DFT results

MgAl2Se4 (R-3m), T = 300 K by r2SCAN+rVV10 => median group velocity v_g of the heat carriers in the direction of maximum thermal conductivity 1.9 km/s, median lifetime of heat-carrying phonons along the direction of highest thermal conductivity 16 ps
Yb(OH)2Cl (Pnma), T = 300 K by r2SCAN+rVV10 => median group velocity v_g of the heat carriers in the direction of maximum thermal conductivity 1.9 km/s, median lifetime of heat-carrying phonons along the direction of highest thermal conductivity 6.3 ps
paralstonite BaCa(CO3)2, T = 300 K by r²SCAN => median group velocity of heat-carrying phonons 2.6 km/s
CuZnF4 (C2/c), T = 300 K by r²SCAN => median group velocity v_g of the heat carriers in the most thermally resistive direction 1.4 km/s, median τ_ph (heat carriers, lowest-κ direction) 4.5 ps
BaSrMgSbP (Cmc2_1), T = 300 K by r2SCAN+rVV10 => median group velocity v_g of the heat carriers in the most thermally resistive direction 1.5 km/s, median τ_ph (heat carriers, lowest-κ direction) 23 ps
CsYbCoS3 (Cmcm), at 300 K by r2SCAN+rVV10 => median group velocity v_g of the heat carriers in the most thermally resistive direction 1.3 km/s, median τ_ph (heat carriers, lowest-κ direction) 21 ps
SrNiTeO6 (P312), T = 600 K by r2SCAN+U => median group velocity v_g of the heat carriers in the most thermally resistive direction 2.0 km/s, median τ_ph (heat carriers, lowest-κ direction) 6.4 ps
La2OSeF2 (P6_3/m), T = 300 K by r²SCAN => median group velocity v_g of the heat carriers in the most thermally resistive direction 1.3 km/s, median τ_ph (heat carriers, lowest-κ direction) 24 ps
GaSiTe (R-3m), T = 600 K by r2SCAN+rVV10 => median group velocity v_g of the heat carriers in the direction of maximum thermal conductivity 1.8 km/s, median lifetime of heat-carrying phonons along the direction of highest thermal conductivity 35 ps
CrVS3 (P21/m), at 300 K by r²SCAN => median group velocity v_g of the heat carriers in the direction of maximum thermal conductivity 2.5 km/s, median lifetime of heat-carrying phonons along the direction of highest thermal conductivity 13 ps
KAs4O6Br (P6/mmm), T = 300 K by r2SCAN+rVV10 => median group velocity v_g of the heat carriers in the direction of maximum thermal conductivity 3.1 km/s, median lifetime of heat-carrying phonons along the direction of highest thermal conductivity 1.4 ps
NiPdGaF6 (C2/c), T = 300 K by r2SCAN+U => median group velocity v_g of the heat carriers in the most thermally resistive direction 1.1 km/s, median τ_ph (heat carriers, lowest-κ direction) 9.6 ps
HgZnS2 (P-4m2), T = 300 K by r²SCAN => median group velocity v_g of the heat carriers in the direction of maximum thermal conductivity 1.7 km/s, median lifetime of heat-carrying phonons along the direction of highest thermal conductivity 4.7 ps
BaYCuTe3 (Cmcm), T = 300 K by r2SCAN+rVV10 => median group velocity v_g of the heat carriers in the direction of maximum thermal conductivity 1.4 km/s, median lifetime of heat-carrying phonons along the direction of highest thermal conductivity 9.5 ps
Co3(C2O4)(SeO3)2 (C2/m), at 600 K by r2SCAN+U => median group velocity v_g of the heat carriers in the most thermally resistive direction 1.6 km/s, median τ_ph (heat carriers, lowest-κ direction) 2.9 ps
BiSb3Se6 (P2_1/m), T = 300 K by r2SCAN+rVV10 => median group velocity v_g of the heat carriers in the direction of maximum thermal conductivity 1.1 km/s, median lifetime of heat-carrying phonons along the direction of highest thermal conductivity 2.5 ps